Calculated properties

Compound; Symmetry; System; Method; Remark; Result
a-SiO₂; -; Bi_Si defect, avg. over sites; r²SCAN; "the same calculation in HSE06 failed its lab check; a learned potential made the glass"; "(+/0) defect level above the top of the valence band 0.81 eV; (0/-) defect level above the top of the valence band 2.05 eV; (-/2-) defect level above the top of the valence band 6.69 eV"
β-lithium orthotantalate; -; Taᵢ defect; r2SCAN with HSE06 band edges; -; "(+/0) defect level above the top of the valence band 4.88 eV; (+/0) defect level below the bottom of the conduction band 1.33 eV; (2-/3-) defect level above the top of the valence band 5.80 eV; (2-/3-) defect level below the bottom of the conduction band 0.41 eV"
Sn₃TiO₈; Immm; Sb_Sn defect, Wyckoff 2b, (x, y, z) = (0, 0.5, 0.5); DD-RSH-CAM; further charges may be stable; "(+/0) defect level above the top of the valence band 3.57 eV; (+/0) defect level below the bottom of the conduction band 1.34 eV"
bismuth oxyselenide (Bi₂O₂Se); C2/c; Se_Bi defect; HSE06; -; "(+/-) defect level above the top of the valence band 1.12 eV; (+/-) defect level below the bottom of the conduction band 0.49 eV"
CdCuAgSiSe₄; I-4; V_Cu defect; r2SCAN with HSE06 band edges; -; "(0/-) defect level above the top of the valence band 0.07 eV; (0/-) defect level below the bottom of the conduction band 1.30 eV"
beta-HfMo2O8; C2/c; interstitial H; r2SCAN with HSE06 band edges; -; "(+/0) defect level above the top of the valence band 3.29 eV; (+/0) defect level below the bottom of the conduction band 1.08 eV"
zinc-blende ZnS; -; Hᵢ defect; HSE06; -; "(+/-) defect level above the top of the valence band 2.20 eV; (+/-) defect level below the bottom of the conduction band 1.17 eV"
GaAl4P5; Imm2; Al vacancy, site 4d at 0 0.4 0; HSE06; further charges may be stable; (2-/3-) defect level above the top of the valence band 1.63 eV
lanthanum magnesium titanate (La₂MgTiO₆); P2₁/c; Al_Ti defect; r2SCAN with HSE06 band edges; -; "(0/-) defect level above the top of the valence band 0.84 eV; (0/-) defect level below the bottom of the conduction band 4.10 eV"
MgKP₃O₉; P-6c2; V_Mg defect; HSE06; further charges may be stable; "(-/2-) defect level above the top of the valence band 1.61 eV; (-/2-) defect level below the bottom of the conduction band 5.40 eV"
lanthanum disilicate (La₂Si₂O₇); P1; Hᵢ defect; r2SCAN with HSE06 band edges; -; "(+/-) defect level above the top of the valence band 4.24 eV; (+/-) defect level below the bottom of the conduction band 1.92 eV"
t-zirconia; -; Coᵢ defect; HSE06; further charges may be stable; "(3+/2+) defect level above the top of the valence band 2.20 eV; (3+/2+) defect level below the bottom of the conduction band 3.53 eV; (2+/+) defect level above the top of the valence band 3.29 eV; (2+/+) defect level below the bottom of the conduction band 2.44 eV; (+/0) defect level above the top of the valence band 5.31 eV"
Sr₂BaF₆; I4/mmm; Li_Sr defect; r2SCAN with HSE06 band edges; further charges may be stable; "(0/-) defect level above the top of the valence band 2.75 eV; (0/-) defect level below the bottom of the conduction band 5.91 eV"
Al₂CaBa₂P₄; C2/m; V_Al defect; HSE06; further charges may be stable; "(+/-) defect level above the top of the valence band 0.32 eV; (+/-) defect level below the bottom of the conduction band 0.69 eV"
Sr₂BaAs₂; P-3m1; Co_Sr defect; HSE06; -; "(+/0) defect level above the top of the valence band 0.22 eV; (+/0) defect level below the bottom of the conduction band 1.81 eV; (0/-) defect level above the top of the valence band 1.38 eV; (0/-) defect level below the bottom of the conduction band 0.64 eV"
alpha-Al2O3; R-3c; Ge on Al's site next to La on Al's site; PBE0; some electrons of Ge_Al–La_Al(-3) may be the host's own; (-/3-) defect level above the top of the valence band 7.84 eV